compound  method  remark  result  experimental value
trigonal MgCl₂(0001)/monoclinic HfS₃(001) interface  r²SCAN+rVV10 with HSE06 band edges  -  valence offset (film less substrate) -2.37 eV; conduction offset (film less substrate) 2.69 eV  -
orthorhombic YCuS₂(100)/cubic GaAs(100) interface  r²SCAN+rVV10 with HSE06 band edges  -  valence offset (film less substrate) -1.50 eV; conduction offset (film less substrate) -0.159 eV  -
tetragonal SnO₂(100)/tetragonal LiOH(001) interface  r²SCAN+rVV10 with HSE06 band edges  -  valence offset (film less substrate) -2.22 eV; conduction offset (film less substrate) -5.55 eV  -
orthorhombic Cu₂HgSiS₄(010)/rhombohedral GeSb₂Te₄(0001) interface  r²SCAN+rVV10 with HSE06 band edges  -  valence offset (film less substrate) -1.24 eV  -
monoclinic Ca₃WO₆(010)/cubic KF(100) interface  r²SCAN+rVV10 with HSE06 band edges  -  valence offset (film less substrate) 2.43 eV; conduction offset (film less substrate) -1.35 eV  -
hexagonal Si₃N₄(112̄0)/cubic CsAu(110) interface  r²SCAN+rVV10 with HSE06 band edges  -  valence offset (film less substrate) -0.780 eV; conduction offset (film less substrate) 3.94 eV  -
tetragonal BiOF(001)/rhombohedral MoS₂(0001) interface  r²SCAN+rVV10 with HSE06 band edges  -  valence offset (film less substrate) -1.59 eV  -
F-43m GaAs(110) on F-43m CuBr(110)  HSE06  not checked against measurements  valence offset (film less substrate) 0.45 eV; conduction offset (film less substrate) -0.40 eV  the interface of GaAs with CuBr: valence band offset = 0.85 eV (in size, photoemission), conduction band offset = 0.74 eV (in size, photoemission)